First-principles data

At the B3LYP level, tetragonal MgZnC [P4/nmm, #129] (SL with (m, n) = (1, 1)) shows a theoretical band gap Eg of 2.1 eV.
According to PBEsol+D3(BJ), monoclinic C2H6N4Se2 [P2_1/c, #14] has a theoretical band gap Eg of 1.3 eV.